- BiMnSbO6 (P4_2nm, no. 102): r²SCAN+U DOS at the Fermi level 0.16 per eV per atom
- LaScAgAl (F-43m, no. 216): r²SCAN DOS at the Fermi level 0.81 per eV per atom
- Pt2Bi2Te (P2_1/m, no. 11): r²SCAN+rVV10 DOS at the Fermi level 0.45 per eV per atom
- Ba2CaPt4Bi3 (P-4m2, no. 115): r²SCAN+rVV10 DOS at the Fermi level 0.44 per eV per atom
- TaAu3Zn2 (P4/mmm, no. 123): r²SCAN DOS at the Fermi level 0.34 per eV per atom
- Zr3Ir2PtZn3 (P-62m, no. 189): r²SCAN DOS at the Fermi level 0.68 per eV per atom
- KBeTiS3 (Cmcm, no. 63): r²SCAN DOS at the Fermi level 0.10 per eV per atom
- MgNi2Sn (P6_3/mmc, no. 194): r²SCAN DOS at the Fermi level 0.58 per eV per atom
- ordered Hf0.5Ti0.5Nb7 (Cmmm, no. 65): r²SCAN DOS at the Fermi level 1.46 per eV per atom
- Ba3Zn2Ga3 (Cmcm, no. 63): r²SCAN DOS at the Fermi level 0.56 per eV per atom
- LaAlGe (lanthanum aluminum germanide) (P6_3/mmc, no. 194): r²SCAN DOS at the Fermi level 0.28 per eV per atom
- Mg2NiAu8 (Immm, no. 71): r²SCAN DOS at the Fermi level 0.36 per eV per atom
- YAg2Zn10 (Fmmm): r²SCAN DOS at the Fermi level 0.36 per eV per atom
- YInGa2 (P4/mmm, no. 123): r²SCAN DOS at the Fermi level 0.37 per eV per atom
- Co4PdAl5 (P4/mmm, no. 123): r²SCAN DOS at the Fermi level 0.29 per eV per atom
- Ca2Zn6In (P-3m1, no. 164): r²SCAN DOS at the Fermi level 0.32 per eV per atom
- Ba4Pt3Cu (Pmm2, no. 25): r²SCAN DOS at the Fermi level 0.32 per eV per atom
- Sc2Ni5As3 (Cmc2_1, no. 36): r²SCAN DOS at the Fermi level 0.57 per eV per atom
- Sr2Rh2P (C2/c, no. 15): r²SCAN DOS at the Fermi level 0.10 per eV per atom
- La5NiSn2 (Pbam, no. 55): r²SCAN DOS at the Fermi level 0.67 per eV per atom
- TiNb14Mo (Cmmm): r²SCAN DOS at the Fermi level 1.29 per eV per atom
- BaSi (barium monosilicide) (Cmcm, no. 63): r²SCAN DOS at the Fermi level 0.24 per eV per atom
- Y5Co4Si10 (P4/mbm, no. 127): r²SCAN DOS at the Fermi level 0.43 per eV per atom
- Al (aluminium) (R-3m, no. 166): r²SCAN DOS at the Fermi level 0.38 per eV per atom
- Hf2ZrNi2AuZn3 (Amm2): r²SCAN DOS at the Fermi level 0.56 per eV per atom
- MnPdCuAu (I-4m2, no. 119): r²SCAN DOS at the Fermi level 0.24 per eV per atom
- Ba3Au2In4 (C2/m): r²SCAN DOS at the Fermi level 0.64 per eV per atom
- ZrVP (Pnma): r²SCAN DOS at the Fermi level 0.44 per eV per atom
- Ca3Rh6Si5 (Pmmn): r²SCAN DOS at the Fermi level 0.32 per eV per atom
- Sc6PdAs2S3 (C2/m): r²SCAN DOS at the Fermi level 0.46 per eV per atom
- Ir2NiGa (P4/mmm): r²SCAN DOS at the Fermi level 0.57 per eV per atom
- KAg2HfCl8 (P-1, no. 2): r²SCAN+rVV10 DOS at the Fermi level 0.14 per eV per atom